Computed values

formula; space group; method; result
hexagonal Ni7Al2Ga2; P-6m2; DFT (PBE); volume of the unit cell (Z = 1) 137.3 Å³
monoclinic LiBa2AlS4; P21/m; hybrid DFT (HSE06); "unit cell volume 397.8 Å³; number of atoms in the cell 16"